* BaPt2BiSb (space group P21/m): r2SCAN+rVV10 number of 6p electrons per bismuth atom in filled states 3.4, mean energy of the filled bismuth 6p states measured from the Fermi level -3.47 eV, number of 5s electrons per antimony atom in filled states 1.7, mean energy of the filled antimony 5s states measured from the Fermi level -9.95 eV, number of 5p electrons per antimony atom in filled states 3.6, mean energy of the filled antimony 5p states measured from the Fermi level -3.72 eV
* ScCsMo2O8 (space group P-3m1): MACE-MPA-0 (machine-learned potential) (remark: without LO-TO splitting) highest optical phonon frequency at Γ 918 cm⁻¹
* Ba5Nb2O10 (space group Cmc21), (110) surface, ending in half a plane of Ba4O2 over O, from the bulk band edges: r²SCAN surface EA 0.9 eV
* MgF2 (space group Pbcn), Zn on Mg's site: r2SCAN with HSE06 band edges (remark: further charges may be stable) unpaired-electron count n_unp at a net charge of +1 1, unpaired-electron count n_unp at a net charge of 0 0.00, unpaired-electron count n_unp at a net charge of -2 0.00